[HSE] triclinic Ag2Mo2O7, (100)-plane biaxial strain: -2%: longest distance from O to its first shell of neighbours = 2.077 Å, strain normal to the (100) plane = 1.399 %
[GGA-PBEsol] Gd2Si2O7 [C2/m], (100)-plane biaxial strain: +0.75%: longest distance from O to its first shell of neighbours = 1.644 Å, strain normal to the (100) plane = -0.655 %